DFT results

crystal; theory; spin moment of Ti [μB]
CdI2-type TiCl2; revPBE; 1.32